Task: estimate the DFT (PBEsol) result for MgGa2GeO6 (space group R3).
Answer: mean electron mass 0.26 electron masses

Q: What does LMBJ give for triclinic NaAgIn2Se3Te (space group P1)?
A: The mean electron mass is 0.23 electron masses.

Task: estimate the rev-vdW-DF2 result for monoclinic GaBr2I (space group C2/m) (at 4 GPa).
Answer: mean electron mass 0.37 electron masses

Q: What does DFT-LDA give for monoclinic Bi3SbS3 (space group P21/m) (-1% biaxial strain in the (100) plane) (remark: doubtful)?
A: The mean electron mass is 0.41 electron masses.

Task: estimate the r2SCAN meta-GGA result for orthorhombic CsGeI2Br (space group Pmmm) (remark: doubtful).
Answer: mean electron mass 0.20 electron masses

Q: What does rev-vdW-DF2 give for WSSe (space group Pm) (+2.25% uniaxial strain along [001], other dimensions held) (remark: doubtful)?
A: The mean electron mass is 0.52 electron masses.

Task: estimate the SG4 result for rhombohedral LaSc3O6 (space group R3) (remark: doubtful).
Answer: mean electron mass 3.45 electron masses

Task: estimate the r2SCAN+rVV10 result for triclinic C30H28B2N2O4 (space group P-1).
Answer: mean electron mass 6.50 electron masses

Task: estimate the DFT (PBEsol) result for orthorhombic Y2ZrO5 (space group Cmcm).
Answer: mean electron mass 0.76 electron masses

Task: estimate the r2SCAN+U result for orthorhombic Sc3MoO7 (space group C2221).
Answer: mean electron mass 1.30 electron masses

Task: estimate the OFR2 result for orthorhombic MgScNO (space group Pbcm).
Answer: mean electron mass 0.65 electron masses

Q: What does r2SCAN+rVV10 give for Tl2SmP2S7 (space group C2/c)?
A: The mean electron mass is 1.20 electron masses.

Task: estimate the optB88-vdW result for orthorhombic NaAlH4 (space group Cmcm).
Answer: mean electron mass 0.84 electron masses

Q: What does r2SCAN meta-GGA give for monoclinic ordered In0.125Al0.875As0.875P0.125 (space group Cm) (at 8 GPa) (remark: doubtful)?
A: The mean electron mass is 0.31 electron masses.

Q: What does r2SCAN+U give for monoclinic Na4MnTeO6 (space group C2)?
A: The mean electron mass is 0.45 electron masses.

Task: estimate the HSE06+D3(BJ) result for trigonal HfSn2S5Se (space group P3m1).
Answer: mean electron mass 0.50 electron masses

Q: What does r2SCAN+U give for Li4Nb3V3Sb2O16 (space group Cm)?
A: The mean electron mass is 5.60 electron masses.

Q: What does DFT (PBEsol) give for trigonal RbZnInCl6 (space group P312)?
A: The mean electron mass is 0.65 electron masses.

Q: What does DFT (PBEsol) give for AgAlTe2O8 (space group C2/m)?
A: The mean electron mass is 0.36 electron masses.

Task: estimate the r2SCAN+D3(BJ) result for orthorhombic CO2 (space group Pbcn).
Answer: mean electron mass 0.71 electron masses

Q: What does r2SCAN+rVV10 give for rhombohedral ordered Rb0.375K0.625Cl (space group R-3m)?
A: The mean electron mass is 0.45 electron masses.

Q: What does r2SCAN+rVV10 give for Cs2OsBr6 (space group Fm-3m)?
A: The mean electron mass is 3.80 electron masses.

Task: estimate the GAM result for orthorhombic N2O (space group Pnma) (at 2 GPa).
Answer: mean electron mass 1.74 electron masses

Q: What does r2SCAN+rVV10 give for rhombohedral FrLaS2 (space group R-3m)?
A: The mean electron mass is 0.56 electron masses.